DFT-HSE06 gives InSe (space group P-6m2) a calculated energy band gap of an isolated layer of 2.43 eV.